Computed values

According to r²SCAN, LaCuBi2 (No. 129) has a net magnetic moment of 0.00 μB per formula unit. At the r2SCAN+rVV10 level, LiZnGaSi3S3 (C2/m) shows a total magnetic moment of 0.00 μB per formula unit. At the r2SCAN0 level, Rb6Er8O12(O2)3 (No. 2) (remark: 4f moments left out) shows a net magnetic moment of 0.00 μB/formula unit. At the r2SCAN+rVV10 level, ThCI (No. 12) shows a net magnetic moment of 0.00 μB per formula unit. According to r2SCAN+D4, EuCdGeS4 (No. 40) (remark: in its own antiferromagnetic order) has a magnetic moment per formula unit of 0.00 μB. At the r²SCAN level, Hf4TaC4 (No. 87) (remark: the magnetic order is undecided) shows a net moment of 0.33 μB/formula unit. At the HSE06 level, anti-Ruddlesden–Popper Ca4Bi2O shows a net moment per formula unit of 0.00 μB. At the AM05 level, VRhPtZn (I-4m2) shows a magnetic moment of 0.28 μB per formula unit. At the r²SCAN level, HfTi3 (No. 194) shows a magnetic moment of 0.00 μB per formula unit. According to r²SCAN, La2BiO3Br3 (C2/m) has a magnetic moment of 0.00 μB/formula unit. According to r2SCAN+U, Mn3(P2O7)2 (P21/c) has a total spin moment per formula unit of 13.00 μB. According to r²SCAN, Ti4V4Fe15Si9 (No. 160) has a total spin moment per formula unit of 0.00 μB. At the r2SCAN+U level, CrSiO3 (No. 62) shows a magnetic moment of 0.00 μB/formula unit. According to rev-vdW-DF2, ZrV3S5Te3 (No. 156) (remark: another spin order may be lower) has a net moment per formula unit of 2.14 μB. According to r²SCAN, La3YO6 (No. 8) has a total magnetic moment per formula unit of 0.00 μB. At the r2SCAN+rVV10 level, Y8C6I9 (No. 12) shows a magnetic moment of 0.00 μB/formula unit. At the r2SCAN+U level, Li3Ni2RuO6 (No. 70) shows a net moment of 0.00 μB/formula unit. At the PBE level, KTiS2 (R-3m) shows a magnetic moment of 0.00 μB/formula unit. At the r²SCAN level, Ag6InO8(NO3) (No. 42) shows a net magnetic moment per formula unit of 0.00 μB. At the r²SCAN level, Hf2N2S (Immm) shows a magnetic moment of 0.00 μB/formula unit. According to r²SCAN, Ru2Ge (Pnma) has a net moment of 0.00 μB per formula unit. According to r2SCAN+U, Na3Mn2OsO6 (C2/m) (remark: the magnetic order is undecided) has a magnetic moment of 0.00 μB per formula unit. At the r²SCAN level, PuRu3B2 (P6/mmm) shows a total spin moment of 4.12 μB/formula unit. According to r²SCAN, Na6Au7 (R-3m) has a net moment per formula unit of 0.00 μB.